Cu2CdGeTe4 (space group I-42m, no. 121) / ωB97X / calculated VBM–CBM gap: 4.7 eV
YBO3 (space group Cmcm) / hybrid DFT (HSE06) / calculated VBM–CBM gap: 7.1 eV
LaCe2MoN5 (space group I4/mcm, no. 140) / hybrid DFT (HSE06) / calculated VBM–CBM gap: 0.9 eV
RhSBr (space group F-43m, no. 216) / hybrid DFT (HSE06) / calculated VBM–CBM gap: 2.1 eV
MnV3Se6 (space group R3, no. 146) / hybrid DFT (HSE06) / calculated VBM–CBM gap: 0.0 eV
RbHS (space group P21/m), on the lattice of CsHS / hybrid DFT (HSE06) / calculated VBM–CBM gap: 3.9 eV
Sr2GaSnN (space group P21/m) / hybrid DFT (HSE06) / calculated VBM–CBM gap: 0.1 eV
ordered Zr2.5Ti0.5Pd5 (space group I4mm, no. 107) / DFT (r2SCAN) / calculated VBM–CBM gap: 0.0 eV
BaSn2Te3 (space group P-3m1) / hybrid DFT (HSE06) / calculated VBM–CBM gap: 1.1 eV
AgSn2InTe4 (space group P2/m, no. 10), +3% isotropic strain within the (100) plane / DFT (r2SCAN) / calculated VBM–CBM gap: 0.0 eV
WNi4Al3 (space group I4/mmm, no. 139), uniaxial strain ∥ [001]: +2% / DFT (r2SCAN) / calculated VBM–CBM gap: 0.0 eV
V2Rh5Si (space group P4/mmm, no. 123) / DFT (r2SCAN) / calculated VBM–CBM gap: 0.0 eV
Zr2Ge (space group P4/nmm, no. 129) / r²SCAN+D3(BJ)-ATM+SOC / calculated VBM–CBM gap: 0.0 eV
ordered Hg0.5Cd0.5Te (space group Pnma, no. 62) / hybrid DFT (HSE06) / calculated VBM–CBM gap: 1.2 eV
PdAg3(10-11) surface (space group P63/mmc, no. 194), slab thickness = 10.1 Å / LDA (VWN) / calculated VBM–CBM gap: 0.0 eV
AlAs0.108P0.892 (space group F-43m, no. 216), substitutionally disordered alloy / hybrid DFT (HSE06) / calculated VBM–CBM gap: 2.2 eV